Task: estimate the r²SCAN result for WPd6Ag (P4/mmm).
Answer: 11 component of the elastic stiffness tensor in Voigt notation 269 GPa, 12 component of the elastic stiffness tensor in Voigt notation 154 GPa, 13 component of the elastic stiffness tensor in Voigt notation 152 GPa, 33 component of the elastic stiffness tensor in Voigt notation 253 GPa, 44 component of the elastic stiffness tensor in Voigt notation 94.0 GPa and 66 component of the elastic stiffness tensor in Voigt notation 104 GPa

Q: What does r²SCAN give for Al and Pt on each other's sites in Pt2Al (Pnma) (charge: 0)?
A: The E_f (close antisite pair) is 1.70 eV.

Task: estimate the r²SCAN result for ZnIn2GeN4 (I-42m).
Answer: Raman shift Δν̃ of the most intense peak 522 cm-1, area fraction of the most intense Raman line in per cent 71, scattering efficiency of the strongest Raman line 1800 ×10⁻⁹ per cm per sr, total Raman scattering efficiency 2500 ×10⁻⁹ per cm per sr and average electronic dielectric constant 7.02

Q: What does r²SCAN give for BeMgSi₂P₄ (#82)?
A: The first moment of the normalized magnesium partial phonon density of states is 279 cm-1, the first moment of the normalized beryllium partial phonon density of states is 439 cm-1, the first moment of the normalized silicon partial phonon density of states is 354 cm-1 and the first moment of the normalized phosphorus partial phonon density of states is 305 cm-1.

Task: estimate the r2SCAN+U result for thallium manganese chromium fluoride (Tl₂MnCrF₆) (#139).
Answer: energy above the hull (EAH) 25 meV per atom, ρ 6.81 g/cm^3 and E_form (SOC) -2.457 eV/atom

Q: What does r²SCAN give for lanthanum platinum aluminum germanide (La₂Pt₆AlGe) (#12)?
A: The mean interband ε″ (800–2500 nm) is 37.

Task: estimate the r²SCAN result for yttrium gold aluminum germanide (Y₂Au₃Al₄Ge) (#115).
Answer: dip position in the reflection spectrum 630 nm and reflectance at the dip minimum 49 %

Q: What does r2SCAN+rVV10 shifted to the HSE06 gap give for C10H10FNO3S (P-1)?
A: The principal refractive index at 589 nm (41° from b) is 1.58, the refractive index at 589 nm at 52° to the c axis is 1.91 and the n(589 nm) at 7° from the a axis is 2.02.

Q: What does HSE06 give for trisilver phosphate (#121)?
A: The calculated band-gap energy is 1.67 eV.

Q: What does r2SCAN+U give for NiSr₂AsO₆ (#225)?
A: The mean Bader charge on strontium atoms is 1.63 e, the mean Bader charge on nickel atoms is 1.43 e, the mean Bader charge on arsenic atoms is 2.92 e and the mean Bader charge on oxygen atoms is -1.27 e.

Task: estimate the rigid-ion Morse (force field) result for zinc chromium aluminum oxide (Zn₂CrAl₃O₈) (#166).
Answer: lowest Γ-point phonon frequency excluding acoustic modes (imaginary reported as negative) 179.4 cm-1

Task: estimate the r²SCAN result for niobium(IV) oxide (#14).
Answer: 4d orbital population per Nb atom (occupied states) 2.8, barycentre of the filled part of the Nb 4d band referenced to the Fermi energy -5.38 eV, 2p orbital population per O atom (occupied states) 4.9 and barycentre of the filled part of the O 2p band referenced to the Fermi energy -6.19 eV

Q: What does r2SCAN+rVV10 shifted to the HSE06 gap give for cesium neodymium tin sulfide (CsNdSnS₄) (#11)?
A: The refractive index in the long-wavelength limit is 2.20, the electronic contribution to the dielectric constant is 4.84, the refractive index at 589 nm is 2.30, the long-wavelength Δn is 0.091, the birefringence at a wavelength of 589 nm is 0.115 and the Abbe number is 16.

Task: estimate the HSE06 result for TaCu₃S₃Te (#160).
Answer: calculated band-gap energy 2.43 eV

Task: estimate the r²SCAN result for sodium platinum selenide (Na₂PtSe₂) (#36).
Answer: axial strain εa (%) at a volume strain of 1% 0.12, percent change in lattice parameter b per 1% change in volume 0.41 and axial strain εc (%) at a volume strain of 1% 0.47

Q: What does r²SCAN give for Y₂PtAg₃ intermetallic (#25)?
A: The imaginary part of the interband dielectric function at 3 eV is 6.9 and the imaginary part of the interband dielectric function at 5 eV is 5.1.

Task: estimate the r²SCAN result for Y3Au3Sb4 (I-43d).
Answer: phonon free energy Fph(50 K) 19 meV per atom, phonon free energy Fph(100 K) 13 meV per atom, phonon free energy Fph(200 K) -15 meV per atom, phonon free energy Fph(298 K) -54 meV per atom, phonon free energy Fph(600 K) -219 meV per atom and phonon free energy Fph(1000 K) -498 meV per atom

Task: estimate the WC result for Zn4SSeTe2 (Cm) (remark: doubtful: it includes the strain energy of another functional's geometry).
Answer: E_f -0.52 eV/atom

Task: estimate the r2SCAN+rVV10 result for NH₄BAsO₄F (#9).
Answer: shear modulus 25.8 GPa, modulus of elasticity 64.2 GPa, lateral contraction ratio ν 0.24, ρ 2.80 g/cm^3, bulk modulus (K) 39.1 GPa and universal anisotropy index A^U 0.50

Task: estimate the r2SCAN+rVV10 result for La4ZrP5 (I4).
Answer: imaginary part of the interband dielectric function at 3 eV 9.3 and imaginary part of the interband dielectric function at 5 eV 7.9

Task: estimate the AM05 result for Ag₃NO₃S (#161).
Answer: E_f -0.31 eV/atom

Task: estimate the r²SCAN result for the (112̄0) surface of BaAg₃Cd₂ intermetallic (#191).
Answer: work function 3.50 eV

Q: What does r2SCAN+rVV10 give for bismuth sulphide (#12) (remark: elastically unstable)?
A: The 46 component of the elastic stiffness tensor in Voigt notation is 3.3 GPa.

Q: What does r²SCAN give for ScCu₄Ga intermetallic (#216)?
A: The 3d-projected local density of states at the Fermi level per eV per scandium atom is 0.10, the 3d-projected local density of states at the Fermi level per eV per copper atom is 0.016, the 4s-projected local density of states at the Fermi level per eV per gallium atom is 0.00 and the 4p-projected local density of states at the Fermi level per eV per gallium atom is 0.11.